Computed values

Crystal	Space group	Case	Method	Remark	Result
cubic Al3CdLiP4	P-43m, cubic	v(Cd)⁰	DFT-r2SCAN	-	total magnetic moment difference (cell with one vacancy minus perfect cell) 1.97 μ_B
tetragonal CoGe4La2PdSi2	P4mm, tetragonal	superlattice, 1/1 stacking	DFT-PBEsol	-	theoretical electronic band gap 0.00 eV
CuInS4Sn thiospinel	Imma, orthorhombic	-	r2SCAN with spin–orbit coupling	The undoped crystal's own electrons and holes change the coefficient by 10 μV/K or more up to 10¹⁸ per cm³ at 600 K and up to 10¹⁹ at 900 K, and the second set's often at heavier doping and lower temperature too. Those values, of which some even have their sign reversed, hang on the gap, and on giving electrons and holes the same relaxation time. r2SCAN usually makes a gap too narrow. HSE06 gives these bands a gap of 1.32 eV	undoped conductivity σ along lattice vector a divided by scattering time τ at 600 K 0.013 ×10¹⁸ per Ω m s; undoped conductivity σ along lattice vector a divided by scattering time τ at 900 K 0.24 ×10¹⁸ per Ω m s; undoped electrical conductivity over relaxation time along the b axis at 600 K 0.016 ×10¹⁸ per Ω m s; undoped electrical conductivity over relaxation time along the b axis at 900 K 0.27 ×10¹⁸ per Ω m s; σc/τ (undoped, 600 K) 0.015 ×10¹⁸ per Ω m s; σc/τ (undoped, 900 K) 0.27 ×10¹⁸ per Ω m s
orthorhombic NiTi2Zn	Pmma, orthorhombic	-	DFT-r2SCAN	-	plasma frequency 2.53 eV; root-mean-square Fermi velocity 2.44 ×10⁵ m/s; ρ0 × λ 20.5 ×10⁻¹⁶ Ω m²; plasma frequency along the direction where it is lowest 1.71 eV; Drude plasma energy (maximum over directions) 2.94 eV; figure of merit ρλ along the optimal transport axis 16.6 ×10⁻¹⁶ Ω m²
monoclinic O6SnTa2	C2/c, monoclinic	W(Ta)	r2SCAN with HSE06 band edges	-	number of unpaired electrons in the +1 charge state 0.00; number of unpaired electrons in the 0 charge state 1; number of unpaired electrons in the -1 charge state 2
polar orthorhombic HfO2	Pca21, orthorhombic	Al(Hf)–Si(Hf) center	DFT-HSE06	-	metastable trap level Et − Ev (-1/-2) 5.40 eV; metastable trap depth Ec − Et (-1/-2) 0.69 eV; metastable trap level Et − Ev (-2/-3) 4.97 eV; metastable trap depth Ec − Et (-2/-3) 1.12 eV
hexagonal ordered W0.5Mo0.5Se2	P-6m2, hexagonal	-	r2SCAN and r2SCAN+rVV10	-	refractive index for light polarized perpendicular to the c axis 3.897; index of refraction for c-polarized light 2.557
hexagonal CsPt	P63/mmc, hexagonal	-	DFT-r2SCAN	-	crystal density 7.40 g/cc; decomposition energy ΔEd (compound minus competing phases) 130 meV per atom; cohesive energy (E_coh) 3.27 eV atom⁻¹; electronic density of states at the Fermi level N(EF) 0.48 per eV per atom
triclinic Cu2MnO8P2	P1, triclinic	-	r2SCAN+U	-	average spin moment ms per Mn site including the moments it induces 5 μ_B
Al2MnO4 spinel	Fd-3m, cubic	-	r2SCAN+U	-	oxygen electric field gradient (EFG) asymmetry parameter 0.00; absolute value of the nuclear quadrupole coupling constant of oxygen 0.691 MHz; highest ν_NQR(O) 0.207 MHz
monoclinic BiO8Sb3	C2, monoclinic	-	DFT-r2SCAN	-	lattice constant a 12.07 angstrom; lattice parameter b 4.887 angstrom; c 5.453 angstrom; crystal density 7.490 g/cc; mean nearest-neighbour distance 2.004 angstrom; cell angle beta (conventional cell) 104.5 °
BaAu3Ga	P4/nmm	-	DFT-r2SCAN	-	dip position in the reflection spectrum 580 nm; reflectance at the dip 42 %
ScRhAu2	P4/mmm	-3% uniaxial strain along [110]	DFT-r2SCAN	-	lowest optical-branch frequency at the BZ center (negative for an imaginary mode) 91.70 cm^-1
rhombohedral Ga4HgSb4Te	R3m, rhombohedral	v(Hg)	DD-RSH-CAM	-	trap level Et − Ev (0/-1) 0.02 eV; trap depth Ec − Et (0/-1) 0.66 eV; trap level Et − Ev (-1/-2) 0.08 eV; trap depth Ec − Et (-1/-2) 0.60 eV
Ba2Th5S7	I4/mmm	no spin	r2SCAN+rVV10	-	crystal density 7.81 g/cc; cohesive energy (E_coh) 6.21 eV atom⁻¹; electronic density of states at the Fermi level N(EF) 0.48 per eV per atom
monoclinic N3Ti2V	P2/c, monoclinic	double counting: following, kelvin: 600	PBEsol+DMFT at 600 K	-	magnetic-ion contribution to the states at the poorer edge of the DMFT gap (0 if there is no gap or a wide band sets it) 0.00 %
rhombohedral Al2La2Se	R-3m, rhombohedral	-	r2SCAN+rVV10	-	La 5d partial density of states at the Fermi level per eV per La atom 0.64; La 4f partial density of states at the Fermi level per eV per La atom 0.11; Al 3p partial density of states at the Fermi level per eV per Al atom 0.23; Se 4p partial density of states at the Fermi level per eV per Se atom 0.14
HfS2	R-3m	Hf vacancy, in the growth that favours it most	r2SCAN+rVV10 with HSE06 band edges	further charges may be stable	defect formation enthalpy with the Fermi energy at midgap 3.36 eV
TiCoCuIn	F-43m	-	DFT-r2SCAN	-	ΔHf -0.12 eV atom⁻¹
film of CoSi(100) on TiO2(100) (P42/mnm)	-	-	r2SCAN+rVV10 with HSE06 band edges	this method failed a lab check: a barrier's change between two metals on one substrate	n-type SBH 0.456 eV; p-type SBH 2.92 eV
zircon-type CaCrO4	-	Cl(O)	DFT-HSE06	-	trap level Et − Ev (+1/0) 1.93 eV; trap depth Ec − Et (+1/0) 1.76 eV
cubic Al3Pu	Pm-3m, cubic	-	SCAN+rVV10	not the ground state	electronic density of states near the Fermi level (within about 0.2 eV) 1.960 states/eV per atom; mean carrier speed at the Fermi energy 1.344 10⁵ m/s; spin polarization near the Fermi level 80.01 %; largest local magnetic moment (spin contribution) 5.257 μ_B
tetragonal CaCoNiSi2	I-4m2, tetragonal	-	DFT-r2SCAN	-	single-crystal elastic constant C11 213 GPa; single-crystal elastic constant C12 43.0 GPa; single-crystal elastic constant C13 73.4 GPa; single-crystal elastic constant C33 180 GPa; single-crystal elastic constant C44 85.3 GPa; single-crystal elastic constant C66 72.6 GPa
monoclinic FrO8P2Ta	C2/m, monoclinic	-	DFT-r2SCAN	-	electron DOS mass mde 2.0 mₑ; effective density of states at the conduction band edge at 300 K 7.2e+19 cm^-3; energy separation between the two lowest conduction bands 0.15 eV; hole effective mass 4.9 mₑ; hole density-of-states effective mass 5.4 mₑ; 300 K effective density of valence-band states NV 3.2e+20 cm^-3